| compound | symmetry | theory | shear modulus [GPa] | elastic modulus (E) [GPa] | Poisson's ratio | mass density [g/cc] | bulk modulus (K) [GPa] | AU |
|---|---|---|---|---|---|---|---|---|
| Sr4Rh2CuZn | P-6m2 | r2SCAN+rVV10 | 10.3 | 27.7 | 0.34 | 4.54 | 25.9 | 4.5 |